Simulation summary

- NiPdCu6 [#123]: r2SCAN meta-GGA energy above the convex hull 23 meV/atom, cohesive energy (E_coh) 4.04 eV atom⁻¹, total DOS at the Fermi energy 0.43 per eV per atom, bare electronic specific heat coefficient γ 8.16 mJ/(mol K²), D_calc 9.64 g cm⁻³
- Ti10BBi6 [P-31m]: r2SCAN meta-GGA energy above the convex hull 64 meV/atom, cohesive energy (E_coh) 4.19 eV atom⁻¹, total DOS at the Fermi energy 0.64 per eV per atom, bare electronic specific heat coefficient γ 25.8 mJ/(mol K²), D_calc 8.84 g cm⁻³, heat of formation with spin-orbit effects included -0.229 eV atom⁻¹
- Fr2K(CO3)2 [#12]: r2SCAN meta-GGA energy above the convex hull 11 meV/atom, total DOS at the Fermi energy 0.84 per eV per atom, bare electronic specific heat coefficient γ 21.8 mJ/(mol K²), D_calc 4.85 g cm⁻³, heat of formation with spin-orbit effects included -1.705 eV atom⁻¹
- MnAu2 [#63]: r2SCAN meta-GGA energy above the convex hull 31 meV/atom, cohesive energy (E_coh) 3.63 eV atom⁻¹, total DOS at the Fermi energy 0.30 per eV per atom, bare electronic specific heat coefficient γ 2.10 mJ/(mol K²), D_calc 14.76 g cm⁻³, heat of formation with spin-orbit effects included -0.283 eV atom⁻¹; vs experiment: MnAu2 (body-centred tetragonal, I4/mmm): density 15.33 g/cm³ (powder, Debye-Scherrer X-ray diffraction)
- Sr6PdP [C2/m]: r2SCAN+rVV10 energy above the convex hull 76 meV/atom, cohesive energy (E_coh) 2.96 eV atom⁻¹, total DOS at the Fermi energy 0.60 per eV per atom, bare electronic specific heat coefficient γ 11.28 mJ/(mol K²), D_calc 3.15 g cm⁻³
- CeRh4B4 [#137]: r2SCAN meta-GGA energy above the convex hull 51 meV/atom, cohesive energy (E_coh) 6.21 eV atom⁻¹, total DOS at the Fermi energy 0.61 per eV per atom, bare electronic specific heat coefficient γ 12.96 mJ/(mol K²), D_calc 9.26 g cm⁻³
- BaNiAgP [#129]: r2SCAN meta-GGA energy above the convex hull 126 meV/atom, cohesive energy (E_coh) 3.87 eV atom⁻¹, total DOS at the Fermi energy 0.56 per eV per atom, bare electronic specific heat coefficient γ 5.24 mJ/(mol K²), D_calc 6.27 g cm⁻³
- Na3Hg2 [#136]: r2SCAN meta-GGA energy above the convex hull 0.0 meV/atom, cohesive energy (E_coh) 1.06 eV atom⁻¹, total DOS at the Fermi energy 0.35 per eV per atom, bare electronic specific heat coefficient γ 4.10 mJ/(mol K²), D_calc 5.68 g cm⁻³, heat of formation with spin-orbit effects included -0.256 eV atom⁻¹; vs experiment: density 5.66 g/cm³ (Na3Hg2 type, X-ray density from lattice parameters), formation enthalpy -96 kJ/mol (298 K)